When C18H10O4 (#2) is calculated with HSE06+D3(BJ) (remark: doubtful: the cell isn't fully relaxed), the calculated bandgap is 2.17 eV.
We ran r²SCAN with HSE06 band edges on interstitial H in Mg2GeS4 (Pnma) (in the growth that favours it most) and found that its formation energy (E_F = E_g/2) is 1.50 eV.
We ran strained cells' levels (r²SCAN, without spin-orbit coupling) on Sr3As4 (Fdd2) (temperature: 600, bands: hse06, carriers: electrons, doping: 19) and found that its conduction-band deformation potential is 2.3 eV.
We ran r2SCAN on Ta3AuC2 (P63/mmc) and found that its Ta 5d electron count per atom (filled states) is 3.8, its barycentre of the filled part of the Ta 5d band referenced to the Fermi energy is -4.19 eV, its Au 5d electron count per atom (filled states) is 9.5, its barycentre of the filled part of the Au 5d band referenced to the Fermi energy is -4.89 eV, its C 2p electron count per atom (filled states) is 3.3 and its barycentre of the filled part of the C 2p band referenced to the Fermi energy is -5.36 eV.